First-principles data

Q: What does PBEsol give for In$_{2}$GaN$_{3}$ (P-3m1, no. 164)?
A: The lowest optical phonon at the zone centre (negative if imaginary) is 105.5 cm⁻¹.